Calculated properties

compound & symmetry & theory & result \\
\hline
Bi2PbSnO6 & R-3, no. 148 & r²SCAN & cell volume (hexagonal axes, Z = 3) 490.5 Å³; volume per atom 16.35 Å³ \\
Zn2TeS & R3m & HSE06+D3 & cell volume (hexagonal axes, 12 atoms) 279.0 Å³; volume per atom 23.25 Å³ \\